DFT results

compound, symmetry, case, method, result
LaIrSn2, Cmcm, -, DFT-r2SCAN, formation energy -0.77 eV/atom
rhombohedral PtNa2I6, R-3, "2D slab, 1-layer", r²SCAN+D3(BJ), cleavage energy 0.22 J/m2